DFT results

With r2SCAN, we obtain for Sr7CaPt2O12 [R32] a u_rms of Sr along c at 298 K of 0.076 angstrom, a √⟨u_⊥c²⟩ of Sr at 298 K of 0.078 angstrom, a u_rms of Ca along c at 298 K of 0.065 angstrom, a √⟨u_⊥c²⟩ of Ca at 298 K of 0.080 angstrom, a u_rms of Pt along c at 298 K of 0.053 angstrom and a √⟨u_⊥c²⟩ of Pt at 298 K of 0.057 angstrom.
Calculations on C24H22CoN8O4S2 [P-1] with r2SCAN+rVV10 yield a ΔEf of -0.16 eV per atom.
With r2SCAN, we obtain for kyanite-type Al2GeO5 [P-1] (300 K) a lattice thermal conductivity along the a axis within a single 100 nm grain of 11 W m-1 K-1, a phonon thermal conductivity in the b direction inside one 100 nm grain of 8.7 W m-1 K-1 and a phonon thermal conductivity in the c direction inside one 100 nm grain of 10 W m-1 K-1.
Calculations on CsCeF4 [Pnma] with r2SCAN+U yield a Vzz(Cs) of 8.60 ×10²¹ V/m², an asymmetry parameter of the electric field gradient at Cs of 0.95, a Cs quadrupolar coupling constant CQ (absolute value) of 0.714 MHz and a position of the highest-frequency peak in the cesium NQR spectrum of 0.138 MHz.
Calculations on C2Cl3N [Cmc21] (under 3 GPa) with GW (G₀W₀@HSE06) yield a calculated Eg of 7.89 eV.
Calculations on Ca4As2Te [Fd-3m] with r2SCAN+rVV10 yield a V/N of 34.7 Å³ per atom.
Calculations on Rb2NiRhF6 (rubidium nickel rhodium fluoride) [I4/mmm] with r2SCAN+U yield an n-type DOS effective mass of 4.0 m_e, a NC (300 K) of 2e+20 cm⁻³, an energy separation to the next conduction band of the same spin of 0.43 eV, a hole eff. mass of 2.1 m_e, a density-of-states mass md* for holes of 4.9 m_e and an effective density of states for holes at T = 300 K of 2.7e+20 cm⁻³.
With PBEsol, we obtain for a (105)-oriented surface of Pr-Nb-Ir compound PrNb2Ir2 [I4/mmm] a surface energy per unit area of 1.95 J/m².